Q: What does r2SCAN+rVV10 give for the W(111) [Im-3m]/MgAl<sub>2</sub>C<sub>2</sub>(0001) [P-3m1] interface?
A: The smallest cross-interface atomic separation is 2.13 angstrom and the interfacial dipole shift is 1.58 eV.

Task: estimate the r2SCAN+rVV10 result for the WSi<sub>2</sub>(001) [I4/mmm]/Bi<sub>2</sub>MgO<sub>6</sub>(100) [P4<sub>2</sub>/mnm] interface.
Answer: smallest cross-interface atomic separation 1.57 angstrom and interfacial dipole shift -2.73 eV

Q: What does r2SCAN+rVV10 give for Fm-3m Au(111) on P-3m1 CaMg2As2(0001)?
A: The smallest cross-interface atomic separation is 2.64 angstrom and the interfacial dipole shift is 1.80 eV.

Task: estimate the r2SCAN+rVV10 result for the Rh<sub>2</sub>P(100) [Fm-3m]/NbAs(001) [I4<sub>1</sub>md] interface.
Answer: smallest cross-interface atomic separation 2.52 angstrom

Task: estimate the r2SCAN+rVV10 result for the SrAg<sub>5</sub>(0001) [P6/mmm]/WSe<sub>2</sub>(0001) [P6<sub>3</sub>/mmc] interface.
Answer: smallest cross-interface atomic separation 2.83 angstrom and interfacial dipole shift 0.10 eV

Q: What does r2SCAN+rVV10 give for F-43m AlSb(100) on I-42d CuInTe2(001), fit 3?
A: The min. cross-interface atomic distance is 2.53 angstrom.

Q: What does r2SCAN+rVV10 give for Pm-3m NiAl(110) on I4/mcm SrS2(100)?
A: The smallest cross-interface atomic separation is 2.23 angstrom and the interfacial dipole shift is 0.34 eV.

Task: estimate the r2SCAN+rVV10 result for the TiAl(110) [P4/mmm]/SrP(10-10) [P-62m] interface.
Answer: smallest cross-interface atomic separation 2.46 angstrom and interfacial dipole shift 1.93 eV

Task: estimate the r2SCAN+rVV10 result for the Sc<sub>2</sub>C(0001) [P-3m1]/BaZrN<sub>2</sub>(001) [P4/nmm] interface.
Answer: smallest cross-interface atomic separation 4.33 angstrom and interfacial dipole shift 1.80 eV

Q: What does r2SCAN+rVV10 give for the Cu<sub>6</sub>Sn<sub>5</sub>(100) [C2/c]/BaTiO<sub>3</sub>(010) [Amm2] interface?
A: The smallest cross-interface atomic separation is 1.94 angstrom and the interfacial dipole shift is 0.91 eV.

Task: estimate the r2SCAN+rVV10 result for Fm-3m Au(110) on I4/mmm Ba2ZnN2(110), fit 2.
Answer: smallest cross-interface atomic separation 2.13 angstrom and interfacial dipole shift 2.47 eV

Q: What does r2SCAN+rVV10 give for the TiAl<sub>3</sub>(112) [I4/mmm]/4H SiC(11-20) interface?
A: The smallest cross-interface atomic separation is 2.06 angstrom and the interfacial dipole shift is -0.823 eV.

Task: estimate the r2SCAN+rVV10 result for Fm-3m Th(100) on Fm-3m BaTe(100).
Answer: smallest cross-interface atomic separation 3.56 angstrom and interfacial dipole shift 1.09 eV

Task: estimate the r2SCAN+rVV10 result for the LuPd(100) [Pm-3m]/Gd<sub>3</sub>NbO<sub>7</sub>(010) [Cmcm] interface.
Answer: smallest cross-interface atomic separation 2.17 angstrom and interfacial dipole shift 0.46 eV

Task: estimate the r2SCAN+rVV10 result for P6/mmm VB2(10-11) on R-3c Cr2O3(10-11).
Answer: smallest cross-interface atomic separation 1.43 angstrom and interfacial dipole shift -0.03 eV

Q: What does r2SCAN+rVV10 give for the Rh(110) [Fm-3m]/CoSb<sub>3</sub>(110) [Im-3] interface?
A: The smallest cross-interface atomic separation is 2.47 angstrom and the interfacial dipole shift is 0.30 eV.

Task: estimate the r2SCAN+rVV10 result for the Ba<sub>2</sub>BiSbO<sub>6</sub>(01-12) [R-3]/MgGeAs<sub>2</sub>(001) [I-42d] interface.
Answer: smallest cross-interface atomic separation 1.88 angstrom

Q: What does r2SCAN+rVV10 give for the PtTe<sub>2</sub>(0001) [P-3m1]/Mg<sub>4</sub>Nb<sub>2</sub>O<sub>9</sub>(0001) [P-3c1] interface?
A: The smallest cross-interface atomic separation is 2.98 angstrom and the interfacial dipole shift is 0.282 eV.

Q: What does r2SCAN+rVV10 give for Pm-3m TmTl(100) on P-421m AgYTe2(001)?
A: The smallest cross-interface atomic separation is 2.93 angstrom and the interfacial dipole shift is -0.66 eV.

Q: What does r2SCAN+rVV10 give for the CoSn(10-10) [P6/mmm]/AgGaSe<sub>2</sub>(110) [I-42d] interface, fit 2?
A: The smallest cross-interface atomic separation is 2.30 angstrom and the interfacial dipole shift is -0.600 eV.

Q: What does r2SCAN+rVV10 give for I41/amd Mo2N(001) on P42/mnm ZnF2(100)?
A: The smallest cross-interface atomic separation is 2.03 angstrom and the interfacial dipole shift is -1.59 eV.

Q: What does r2SCAN+rVV10 give for the ZrN(100) [Fm-3m]/Cu<sub>2</sub>SiSe<sub>3</sub>(010) [Cc] interface?
A: The smallest cross-interface atomic separation is 2.72 angstrom and the interfacial dipole shift is -2.71 eV.

Q: What does r2SCAN+rVV10 give for Pm-3m FeCo(110) on R-3m CuGaO2(01-12)?
A: The smallest cross-interface atomic separation is 2.02 angstrom and the interfacial dipole shift is 0.61 eV.

Q: What does r2SCAN+rVV10 give for Pm-3n W(111) on P-3m1 HfS2(0001)?
A: The smallest cross-interface atomic separation is 2.48 angstrom and the interfacial dipole shift is -0.976 eV.